Calculated properties

Q: What does r2SCAN + SOC give for conduction-band electrons in ordered Cd0.875Zn0.125Te (space group F-43m)?
A: The Seebeck coefficient at 900 K and a carrier concentration of 1e+18 cm⁻³ is -346 μV K⁻¹ and the Seebeck coefficient at 900 K and a carrier concentration of 1e+19 cm⁻³ is -168 μV K⁻¹.

Q: What does r2SCAN give for the silver zinc fluoride Ag3Zn2F8 (space group C2/m)?
A: The electron DOS mass m_de is 15 m_0, the effective DOS N_c (T = 300 K) is 1.5e+21 cm^-3, the separation between the lowest conduction band and the next one of the same spin is 1.73 eV, the energy separation to the opposite-spin conduction band minimum is 1.75 eV, the hole mass is 4.0 m_0 and the hole DOS effective mass is 5.5 m_0.

Q: What does r2SCAN give for V3Te (space group Pm-3n)?
A: The real part of the relative permittivity at 633 nm is -2.4 and the dielectric loss factor ε″ at 633 nm wavelength is 41.

Q: What does r2SCAN+U give for CrSeO3F (space group P-1) (T = 600 K)?
A: The force from third-order IFCs as % of that from second-order IFCs at classical thermal displacements is 22, the percentage contribution of four-phonon processes to the scattering of heat-carrying phonons is 15 and the coherence contribution to lattice thermal conductivity in percent is 11.

Q: What does r2SCAN+U give for VCrPb2O7F (space group P2_1)?
A: The net magnetization is 0.00 Bohr magnetons per atom.

Q: What does r2SCAN+D3(BJ) give for ZnSiN2 (space group R3m) (at a pressure of 5 GPa)?
A: The relative volume change is -2.368 %.

Task: estimate the r2SCAN+rVV10 result for KPt2Te3 (space group R-3m).
Answer: effective mass of holes in the a–b plane 0.59 m_0 and m_h* along c 0.49 m_0

Task: estimate the HSE06 result for AlBiTeO6 (space group P-31c).
Answer: calculated electronic band gap 3.76 eV

Q: What does r2SCAN+rVV10 give for C4H14F2N2O10P2U2 (space group P-1)?
A: The principal component of the electric field gradient at the phosphorus site is -1.94 ×10²¹ V/m², the (V_xx − V_yy)/V_zz at the P site is 0.42, the principal component of the electric field gradient at the fluorine site is 3.08 ×10²¹ V/m² and the (V_xx − V_yy)/V_zz at the F site is 0.68.

Q: What does r2SCAN+rVV10 give for MnAg2SiSe4 (space group Pmn2_1)?
A: The phonon contribution to the Helmholtz free energy (T = 50 K) is 27 meV/atom, the phonon contribution to the Helmholtz free energy (T = 100 K) is 21 meV/atom, the phonon contribution to the Helmholtz free energy (T = 200 K) is -5 meV/atom, the phonon contribution to the Helmholtz free energy (T = 298 K) is -41 meV/atom, the phonon contribution to the Helmholtz free energy (T = 600 K) is -196 meV/atom and the phonon contribution to the Helmholtz free energy (T = 1000 K) is -460 meV/atom.

Q: What does r2SCAN give for the potassium chromium sulfide KCr5S8 (space group C2/m)?
A: The specific isochoric heat capacity c_v at T = 298 K is 0.556 J/(g K).

Task: estimate the r2SCAN+rVV10 result for Cd(0001) on Sc2O3(110) (bixbyite structure) (remark: this method failed a lab check: a work of adhesion's change between two substrates).
Answer: W_sep 0.710 J m-2, effective work of adhesion min(W_sep, 2γ_metal) 0.711 J m-2 and contact angle θ 56.8 degrees

Q: What does r2SCAN give for W4Mn intermetallic (space group I4/m)?
A: The paramagnetic Curie–Weiss temperature is 325 K.

Q: What does MACE-MPA-0 (machine-learned potential) give for the gold silver chloride AuAgCl6 (space group P312)?
A: The lowest zone-center optical phonon frequency (negative if imaginary) is 57.63 cm^-1.

Q: What does r2SCAN+rVV10 shifted to the HSE06 gap give for AuLaSrSe2S (space group Cmcm)?
A: The calculated E_onset − E_g is 0.10 eV, the photon energy at which the direct absorption coefficient reaches 10 μm⁻¹ is 2.98 eV, the absorption coefficient at 589 nm from direct transitions is 0.28 per μm and the ideal solar cell efficiency for a 0.5 μm thick absorber with direct absorption only is 18.0 %.

Task: estimate the r2SCAN result for Y2Ta2GeSi (space group P4mm) (remark: metallic, and in good metals electrons carry most of the heat).
Answer: electronic thermal conductivity from the Wiedemann–Franz law at room temperature 8.6 W/m·K, bulk modulus divided by modulus of rigidity 1.80, longitudinal wave velocity 4.80 km/s, transverse wave speed c_T 2.71 km/s, Debye velocity 3.02 km/s, T_Debye 326 K and κ_min 0.75 W/m·K

Task: estimate the r2SCAN result for La3Tl2 intermetallic (space group Immm).
Answer: cell length a 5.169 Å, b 7.411 Å, cell parameter along the c axis 8.664 Å, mass density 8.260 g cm⁻³, average nearest-neighbor distance 3.218 Å and average nearest-neighbor distance around Tl (CN = 9) 3.386 Å

Q: What does r2SCAN+rVV10 give for CoTa2Se5 (space group Cmcm)?
A: The occupation n_3d per Co atom is 7.7, the occupied Co 3d band center relative to the Fermi level is -2.26 eV, the occupation n_5d per Ta atom is 3.8, the occupation n_4p per Se atom is 4.4 and the occupied Se 4p band center relative to the Fermi level is -3.41 eV.

Q: What does r2SCAN+rVV10 give for KRbGeS3 (space group C2/m)?
A: The hull distance is 0.0 meV/atom, the cohesive energy per atom is 3.63 eV per atom and the mass density is 2.84 g cm⁻³.

Q: What does HSE06 give for Co on Al's site in zinc-blende AlP (space group F-43m)?
A: The zero-phonon line (ZPL) for electron capture at q = 0 is 1.71 eV, the reorganisation energy λ for electron capture by a centre of charge 0 is 0.18 eV, the average phonon energy for electron capture in charge state 0 is 44 meV and the luminescence band maximum for radiative capture of an electron by the defect with charge 0 is 1.53 eV.

Task: estimate the r2SCAN+rVV10 result for the potassium gallium antimonide KGaSb4 (space group Pnma).
Answer: lattice thermal conductivity along the a axis at room temperature from the Boltzmann transport equation with r2SCAN 0.79 W/m·K, phonon thermal conductivity along b at room temperature from r²SCAN Boltzmann transport calculations 3.37 W/m·K, c-axis phonon thermal conductivity κ_ph at room temperature (Boltzmann transport equation, r²SCAN meta-GGA) 0.73 W/m·K, Λ_50 at room temperature (phonon BTE, r2SCAN) 17.9 nm, lattice contribution to the thermal conductivity at room temperature (directional average, single isotope per element, r2SCAN + BTE) 1.65 W/m·K and fractional four-phonon contribution to the inverse lifetime of heat-carrying phonons at room temperature from Boltzmann transport theory at the r2SCAN level 13.0 %

Q: What does r2SCAN+rVV10 give for a P6_3/mmc GaS(0001)/P4_12_12 SiO2(101) stack?
A: The smallest cross-interface atomic separation is 1.87 Å and the interfacial dipole is -2.09 eV.

Task: estimate the r2SCAN with HSE06 band edges result for chlorine replacing oxygen (Cl_O) in lanthanum tungsten oxide La6WO12 (space group R-3) (crystallographic site 18f, atomic coordinates (0.04, 0.86, 0.89)).
Answer: (+/0) thermodynamic transition level above the valence band edge 3.67 eV and donor ionization energy (+/0) 0.90 eV

Q: What does r2SCAN give for Li2Sc2IrPdSn2 (space group P-4m2)?
A: The average Bader volume per Li atom is 3.4 Å^3, the average Bader volume per Sc atom is 11.6 Å^3, the average Bader volume per Ir atom is 28.8 Å^3, the average Bader volume per Pd atom is 25.5 Å^3 and the average Bader volume per Sn atom is 25.7 Å^3.